* Hf<sub>4</sub>CoPt (I422): Meep, on r2SCAN wire-grid extinction ratio at 365 nm 25.5 dB, wire-grid transmittance at 365 nm 66 %
* NaPrZn<sub>7</sub>Al (Pmm2): Meep, on r2SCAN wire-grid extinction ratio at 365 nm 24.2 dB, wire-grid transmittance at 365 nm 67 %
* CoTa<sub>3</sub>S<sub>6</sub> (P6<sub>3</sub>22): Meep, on r2SCAN+rVV10 wire-grid extinction ratio at 365 nm 24.2 dB, wire-grid transmittance at 365 nm 68 %
* Li9BaZn3 (C2/m): Meep, on r2SCAN wire-grid extinction ratio at 365 nm 12.8 dB, wire-grid transmittance at 365 nm 57 %
* Y<sub>4</sub>BS<sub>3</sub> (Cmmm): Meep, on r2SCAN wire-grid extinction ratio at 365 nm 10.5 dB, wire-grid transmittance at 365 nm 71 %